{"formula": "C10H9ClN2O4", "sg": "P21", "xc": "DFT-r2SCAN", "r2SCAN Eg w/o SOC [eV]": 2.16}
{"formula": "Hf4Mn", "sg": "I4/m", "xc": "DFT-r2SCAN", "CIELAB lightness L*": 77, "CIELAB a* (+ red, − green)": 0.00, "b* value": -1, "CIELAB chroma C*": 1}
{"formula": "CaCo2Ga2", "sg": "Fddd", "xc": "DFT-r2SCAN", "V/N [A^3/atom]": 17.0}
{"formula": "CaAu4Al3", "sg": "P4/mmm", "xc": "DFT-r2SCAN", "σ_abs/V for a small spherical nanoparticle in water at λ = 400–700 nm [μm²/μm³]": 17, "σ_abs/V for a small spherical nanoparticle in water at λ = 700–1350 nm [μm²/μm³]": 2.6}
{"formula": "MgFeNpO6", "sg": "P-31c", "xc": "r²SCAN+U", "mean Mg Bader volume [Å3]": 4.5, "mean Fe Bader volume [Å3]": 8.0, "mean Np Bader volume [Å3]": 13.1, "mean O Bader volume [Å3]": 12.9}
{"formula": "MgMo3O6", "sg": "Cm", "xc": "DFT-r2SCAN", "modulus of rigidity [GPa]": 54, "Young's modulus E [GPa]": 139}
{"formula": "MnHfF6", "sg": "Fm-3m", "xc": "r²SCAN+U", "Hf–F nearest-neighbor distance [angstrom]": 2.00, "Mn–F nearest-neighbor distance [angstrom]": 2.11}
{"formula": "ScZr2NbZn8", "sg": "R3m", "xc": "DFT-r2SCAN", "slope of ln(magnetic moment) vs. ln(volume)": 0.64, "bulk modulus (K) [GPa]": 115}